BaCoO2 (P3121)
functional: r²SCAN+U
magnetic moment: 0.00 μB per formula unit